DFT (r2SCAN) run on Zr2Pd4In3 (space group P-3m1) finished: interband imaginary permittivity ε″ at 0.5 eV = 53, interband imaginary permittivity ε″ at 0.75 eV = 38, interband imaginary permittivity ε″ at 1 eV = 28, interband imaginary permittivity ε″ at 1.25 eV = 25, interband imaginary permittivity ε″ at 1.5 eV = 23, interband imaginary permittivity ε″ at 2 eV = 15
DFT (r2SCAN) run on Ta2W5Mo5 intermetallic (space group C2/m) finished: interband imaginary permittivity ε″ at 3 eV = 24, interband imaginary permittivity ε″ at 5 eV = 22
DFT (r2SCAN) run on NbVSi (space group Pnma) finished: interband imaginary permittivity ε″ at 0.5 eV = 62, interband imaginary permittivity ε″ at 0.75 eV = 52, interband imaginary permittivity ε″ at 1 eV = 38, interband imaginary permittivity ε″ at 1.25 eV = 32, interband imaginary permittivity ε″ at 1.5 eV = 31, interband imaginary permittivity ε″ at 2 eV = 23
DFT (r2SCAN) run on yttrium zirconium iridium germanide Y2ZrIr4Ge3 (space group P-4m2) finished: interband imaginary permittivity ε″ at 3 eV = 16, interband imaginary permittivity ε″ at 5 eV = 11
DFT (r2SCAN) run on Sc3Cu4Ge2 (space group P-62m) finished: interband imaginary permittivity ε″ at 3 eV = 12, interband imaginary permittivity ε″ at 5 eV = 10
DFT (r2SCAN) run on SrAu3Ga5 intermetallic (space group Cmcm) finished: interband imaginary permittivity ε″ at 0.5 eV = 75, interband imaginary permittivity ε″ at 0.75 eV = 72, interband imaginary permittivity ε″ at 1 eV = 50, interband imaginary permittivity ε″ at 1.25 eV = 43, interband imaginary permittivity ε″ at 1.5 eV = 37, interband imaginary permittivity ε″ at 2 eV = 25
DFT (r2SCAN) run on YHf2Ir3 intermetallic (space group P4/mmm) finished: interband imaginary permittivity ε″ at 3 eV = 12, interband imaginary permittivity ε″ at 5 eV = 15
DFT (r2SCAN) run on Sc4Ru2PtIn intermetallic (space group R-3m) finished: interband imaginary permittivity ε″ at 0.5 eV = 71, interband imaginary permittivity ε″ at 0.75 eV = 81, interband imaginary permittivity ε″ at 1 eV = 56, interband imaginary permittivity ε″ at 1.25 eV = 27, interband imaginary permittivity ε″ at 1.5 eV = 16, interband imaginary permittivity ε″ at 2 eV = 11
DFT (r2SCAN) run on hafnium zirconium germanide HfZrGe (space group I4/mmm) finished: interband imaginary permittivity ε″ at 3 eV = 13, interband imaginary permittivity ε″ at 5 eV = 9.4
DFT (r2SCAN) run on W2FePt (space group P4/mmm) finished: interband imaginary permittivity ε″ at 3 eV = 23, interband imaginary permittivity ε″ at 5 eV = 12
r2SCAN+rVV10 run on Ba3Sn4Bi4 intermetallic (space group Immm) finished: interband imaginary permittivity ε″ at 0.5 eV = 36, interband imaginary permittivity ε″ at 0.75 eV = 25, interband imaginary permittivity ε″ at 1 eV = 24, interband imaginary permittivity ε″ at 1.25 eV = 23, interband imaginary permittivity ε″ at 1.5 eV = 20, interband imaginary permittivity ε″ at 2 eV = 23
DFT (r2SCAN) run on MgNb4Ru5 intermetallic (space group P4/mmm) finished: interband imaginary permittivity ε″ at 0.5 eV = 72, interband imaginary permittivity ε″ at 0.75 eV = 56, interband imaginary permittivity ε″ at 1 eV = 34, interband imaginary permittivity ε″ at 1.25 eV = 29, interband imaginary permittivity ε″ at 1.5 eV = 25, interband imaginary permittivity ε″ at 2 eV = 29
DFT (r2SCAN) run on strontium yttrium palladium germanide Sr2YPd4Ge3 (space group P-4m2) finished: interband imaginary permittivity ε″ at 0.5 eV = 62, interband imaginary permittivity ε″ at 0.75 eV = 43, interband imaginary permittivity ε″ at 1 eV = 28, interband imaginary permittivity ε″ at 1.25 eV = 23, interband imaginary permittivity ε″ at 1.5 eV = 18, interband imaginary permittivity ε″ at 2 eV = 12
DFT (r2SCAN) run on Mg2PdCuGe2 (space group Ibam) finished: interband imaginary permittivity ε″ at 3 eV = 8.9, interband imaginary permittivity ε″ at 5 eV = 7.4
DFT (r2SCAN) run on Y2In3Si (space group Pmm2) finished: interband imaginary permittivity ε″ at 0.5 eV = 62, interband imaginary permittivity ε″ at 0.75 eV = 32, interband imaginary permittivity ε″ at 1 eV = 30, interband imaginary permittivity ε″ at 1.25 eV = 30, interband imaginary permittivity ε″ at 1.5 eV = 31, interband imaginary permittivity ε″ at 2 eV = 25
DFT (r2SCAN) run on CaAu10In intermetallic (space group Pmmm) finished: interband imaginary permittivity ε″ at 3 eV = 9.2, interband imaginary permittivity ε″ at 5 eV = 4.9
DFT (r2SCAN) run on scandium antimonide Sc2Sb (space group I4/mmm) finished: interband imaginary permittivity ε″ at 3 eV = 15, interband imaginary permittivity ε″ at 5 eV = 8.3
DFT (r2SCAN) run on Th6Mn23-type Y6Fe23 (space group Fm-3m) finished: interband imaginary permittivity ε″ at 0.5 eV = 85, interband imaginary permittivity ε″ at 0.75 eV = 52, interband imaginary permittivity ε″ at 1 eV = 34, interband imaginary permittivity ε″ at 1.25 eV = 27, interband imaginary permittivity ε″ at 1.5 eV = 24, interband imaginary permittivity ε″ at 2 eV = 19
DFT (r2SCAN) run on gadolinium iron boride GdFe2B2 (space group I4/mmm) finished: interband imaginary permittivity ε″ at 3 eV = 14, interband imaginary permittivity ε″ at 5 eV = 8.8
DFT (r2SCAN) run on Au6Sn2Ge (space group C2/m) finished: interband imaginary permittivity ε″ at 0.5 eV = 103, interband imaginary permittivity ε″ at 0.75 eV = 81, interband imaginary permittivity ε″ at 1 eV = 60, interband imaginary permittivity ε″ at 1.25 eV = 42, interband imaginary permittivity ε″ at 1.5 eV = 31, interband imaginary permittivity ε″ at 2 eV = 21
DFT (r2SCAN) run on Tb3Pt2Ga9 intermetallic (space group Immm) finished: interband imaginary permittivity ε″ at 0.5 eV = 34, interband imaginary permittivity ε″ at 0.75 eV = 29, interband imaginary permittivity ε″ at 1 eV = 33, interband imaginary permittivity ε″ at 1.25 eV = 31, interband imaginary permittivity ε″ at 1.5 eV = 29, interband imaginary permittivity ε″ at 2 eV = 24
DFT (r2SCAN) run on BaSr2Mg2 intermetallic (space group P4/mbm) finished: interband imaginary permittivity ε″ at 3 eV = 5.9, interband imaginary permittivity ε″ at 5 eV = 1.8
DFT (r2SCAN) run on Hf4CoZn3 intermetallic (space group P4/mmm) finished: interband imaginary permittivity ε″ at 0.5 eV = 36, interband imaginary permittivity ε″ at 0.75 eV = 30, interband imaginary permittivity ε″ at 1 eV = 28, interband imaginary permittivity ε″ at 1.25 eV = 26, interband imaginary permittivity ε″ at 1.5 eV = 23, interband imaginary permittivity ε″ at 2 eV = 26
DFT (r2SCAN) run on DyPd2Si2 (space group I4/mmm) finished: interband imaginary permittivity ε″ at 0.5 eV = 35, interband imaginary permittivity ε″ at 0.75 eV = 36, interband imaginary permittivity ε″ at 1 eV = 30, interband imaginary permittivity ε″ at 1.25 eV = 20, interband imaginary permittivity ε″ at 1.5 eV = 14, interband imaginary permittivity ε″ at 2 eV = 11